DFT results

With r2SCAN+rVV10, we obtain for orthorhombic S3 Th1 in Cmcm an E_above_hull of 52 meV/atom, a cohesive energy E_c of 5.63 eV/atom, a ρ of 5.15 g/cm3 and a SOC-corrected formation energy of -1.731 eV/atom.
With r2SCAN+U, we obtain for monoclinic Nb2 Ni1 O6 in C2/m an E_above_hull of 65 meV/atom and a ρ of 5.55 g/cm3.
With r2SCAN, we obtain for monoclinic C1 O5 Y2 in C2/c an E_above_hull of 0.0 meV/atom, a cohesive energy E_c of 6.85 eV/atom and a ρ of 4.62 g/cm3.
With r2SCAN+rVV10, we obtain for KTlPuCl6 in P-31c an E_above_hull of 39 meV/atom, a cohesive energy E_c of 3.63 eV/atom, a ρ of 3.92 g/cm3 and a SOC-corrected formation energy of -1.969 eV/atom.
Calculations on trigonal Br8 Ga2 In1 Rb1 in P-3 with r2SCAN+rVV10 yield an E_above_hull of 26 meV/atom, a cohesive energy E_c of 2.89 eV/atom and a ρ of 3.84 g/cm3.
Calculations on monoclinic Ag2 Hg2 O12 Te3 in P2_1/c with r2SCAN yield an E_above_hull of 0.0 meV/atom, a cohesive energy E_c of 3.28 eV/atom, a ρ of 7.48 g/cm3 and a SOC-corrected formation energy of -0.763 eV/atom.
With r2SCAN+U, we obtain for Ba3CrTi2O9 in C2/m an E_above_hull of 42 meV/atom and a ρ of 6.21 g/cm3.
With r2SCAN+U, we obtain for monoclinic Ba8 O22 V7 in C2/m an E_above_hull of 0.0 meV/atom and a ρ of 5.42 g/cm3.
With r2SCAN, we obtain for trigonal O8 P2 Rb1 Ta1 in P-3 an E_above_hull of 0.0 meV/atom, a cohesive energy E_c of 5.86 eV/atom, a ρ of 4.01 g/cm3 and a SOC-corrected formation energy of -2.674 eV/atom.
Calculations on B2O3-II with r2SCAN yield an E_above_hull of 11 meV/atom, a cohesive energy E_c of 6.71 eV/atom and a ρ of 3.10 g/cm3. In experiments on B2O3 (Cmc21), the density is 3.11 g/cm³ (B2O3-II). In experiments on B2O3 (phase not stated), the cohesive energy is 748.81 kcal/mol (single crystal, 0 K).
With r2SCAN+rVV10, we obtain for Ag2CuBrCl2 in Cmc21 an E_above_hull of 40 meV/atom, a cohesive energy E_c of 2.97 eV/atom and a ρ of 5.27 g/cm3.
With r2SCAN, we obtain for cubic K2 O6 Ti1 U1 in Fm-3m an E_above_hull of 20 meV/atom, a cohesive energy E_c of 5.88 eV/atom, a ρ of 5.69 g/cm3 and a SOC-corrected formation energy of -3.022 eV/atom.
Calculations on monoclinic Na2 S3 Si1 in P2_1/c with r2SCAN yield an E_above_hull of 0.0 meV/atom, a cohesive energy E_c of 3.81 eV/atom and a ρ of 2.08 g/cm3.
Calculations on monoclinic KCmSiS4 in P2_1 with r2SCAN+rVV10 yield an E_above_hull of 0.0 meV/atom, a cohesive energy E_c of 4.78 eV/atom, a ρ of 4.26 g/cm3, a total magnetization of 0.00 μB per formula unit and a SOC-corrected formation energy of -1.595 eV/atom.
Calculations on monoclinic Mg2 Pa1 S6 Tl3 in C2/m with r2SCAN yield an E_above_hull of 0.0 meV/atom, a cohesive energy E_c of 4.10 eV/atom, a ρ of 6.19 g/cm3 and a SOC-corrected formation energy of -1.252 eV/atom.
With r2SCAN+rVV10, we obtain for MgCdGeCl6 in P42nm an E_above_hull of 55 meV/atom, a cohesive energy E_c of 3.16 eV/atom and a ρ of 3.22 g/cm3.
Calculations on C10H8N2S2 in P21/c with r2SCAN+rVV10 yield an E_above_hull of 184 meV/atom, a cohesive energy E_c of 5.08 eV/atom and a ρ of 1.59 g/cm3.
With r2SCAN, we obtain for monoclinic Ni1 O8 Pu2 in C2/m an E_above_hull of 176 meV/atom, a cohesive energy E_c of 5.10 eV/atom, a ρ of 8.32 g/cm3 and a SOC-corrected formation energy of -2.102 eV/atom.
With r2SCAN, we obtain for LiGdCr2O8 in I-4m2 an E_above_hull of 3 meV/atom, a cohesive energy E_c of 5.31 eV/atom and a ρ of 4.21 g/cm3.
Calculations on trigonal Br2 I1 Tl3 in P-3m1 with r2SCAN+rVV10 yield an E_above_hull of 30 meV/atom, a cohesive energy E_c of 2.76 eV/atom, a ρ of 6.58 g/cm3 and a SOC-corrected formation energy of -0.764 eV/atom.
With r2SCAN+rVV10, we obtain for rhombohedral Au1 Cl2 K1 in R-3m an E_above_hull of 79 meV/atom, a cohesive energy E_c of 3.11 eV/atom, a ρ of 4.90 g/cm3 and a SOC-corrected formation energy of -1.249 eV/atom.
Calculations on monoclinic Li2Sn(OH)6·2H2O in P2_1/c with r2SCAN+rVV10 yield an E_above_hull of 0.0 meV/atom, a cohesive energy E_c of 3.91 eV/atom, a ρ of 2.75 g/cm3 and a SOC-corrected formation energy of -1.396 eV/atom.
With r2SCAN+rVV10, we obtain for monoclinic RaCmCl5 in C2/c (remark: Two compounds that might be among its lowest competing phases, Ra4Cm3Cl16 (structure by analogy, space group R-3, with 46 atoms in its primitive cell) and Ra9Cm6Cl34 (structure by analogy, space group I4/m, with 49 atoms in its primitive cell), went uncalculated, so the energy above the hull may be too low) an E_above_hull of 0.0 meV/atom.
Calculations on CsRb2Ca2Cl7 in I4/mmm with r2SCAN+rVV10 yield an E_above_hull of 13 meV/atom, a cohesive energy E_c of 3.93 eV/atom and a ρ of 2.74 g/cm3.
Calculations on rhombohedral B2 K1 O6 Ra1 Y1 in R3m with r2SCAN yield an E_above_hull of 0.0 meV/atom, a cohesive energy E_c of 6.28 eV/atom, a ρ of 5.01 g/cm3 and a SOC-corrected formation energy of -3.021 eV/atom.
With r2SCAN, we obtain for Ba2TeO5 in C2 an E_above_hull of 101 meV/atom, a cohesive energy E_c of 4.77 eV/atom, a ρ of 4.91 g/cm3 and a SOC-corrected formation energy of -2.189 eV/atom.
With r2SCAN, we obtain for monoclinic Bi1 La3 O3 in C2/m an E_above_hull of 0.0 meV/atom, a cohesive energy E_c of 6.26 eV/atom, a ρ of 7.09 g/cm3 and a SOC-corrected formation energy of -3.023 eV/atom.
Calculations on monoclinic I1 O5 V1 in Cc with r2SCAN+rVV10 yield an E_above_hull of 33 meV/atom, a cohesive energy E_c of 4.31 eV/atom, a ρ of 4.51 g/cm3 and a SOC-corrected formation energy of -1.356 eV/atom.
Calculations on tetragonal Cd1 Fr1 Na1 S2 in I-4m2 with r2SCAN+rVV10 yield an E_above_hull of 0.0 meV/atom, a ρ of 5.02 g/cm3 and a SOC-corrected formation energy of -1.146 eV/atom.
Calculations on orthorhombic Cs2 In1 Na1 P2 in Ibam with r2SCAN+rVV10 yield an E_above_hull of 0.0 meV/atom, a cohesive energy E_c of 2.69 eV/atom and a ρ of 4.21 g/cm3.
Calculations on monoclinic Ni1 O3 Se1 in C2/m with r2SCAN+U+rVV10 yield an E_above_hull of 90 meV/atom and a ρ of 4.77 g/cm3.
Calculations on monoclinic Ba1 Ir1 La2 O8 in P2/m with r2SCAN yield an E_above_hull of 44 meV/atom, a cohesive energy E_c of 5.68 eV/atom, a ρ of 7.44 g/cm3 and a SOC-corrected formation energy of -2.372 eV/atom.